crystal; symmetry; functional; result
Rb2NaInCl6; Fm-3m; r2SCAN+rVV10; "unit cell volume (40 atoms) 1106 Å³; volume per atom 27.66 Å³"
Y3N; P-3m1, No. 164; DFT-r2SCAN; "unit cell volume (24 atoms) 567.1 Å³; volume per atom 23.63 Å³"
In2GaAlO6; P-6m2; DFT-PBEsol; "unit cell volume 114.6 Å³; number of atoms in the cell 10"
BaTiIr6Si4; P6/mmm, No. 191; PET-OMat-S (machine-learned potential); "unit cell volume (Z = 1) 201.4 Å³; volume per atom 16.79 Å³"
MgHgS2; I-42d; r2SCAN-L; unit cell volume (16 atoms) 389.0 Å³
K2Li3AgV2O8; P-4, No. 81; DFT-r2SCAN; "unit cell volume 209.7 Å³; number of formula units Z 1; volume per atom 13.10 Å³"
TaNbCo3Al3; P4mm, No. 99; DFT-PBEsol; "unit cell volume 108.9 Å³; number of formula units Z 1"
Nb; Fm-3m; DFT-PBEsol; "unit cell volume (4 atoms) 72.31 Å³; volume per atom 18.08 Å³"
Fr3WF8; I-42m, No. 121; r2SCAN+U; "unit cell volume 487.0 Å³; number of atoms in the cell 24; volume per atom 20.29 Å³"
Ga2Al2As3Sb; C2, No. 5; DFT-HSE06; "unit cell volume 390.2 Å³; number of formula units Z 2; volume per atom 24.39 Å³"
Fe5Ni; Cmmm, No. 65; PET-OMat-S (machine-learned potential); "unit cell volume (12 atoms) 138.4 Å³; volume per atom 11.53 Å³"
TaInSe2; P-6m2; optB88-vdW; unit cell volume (4 atoms) 98.06 Å³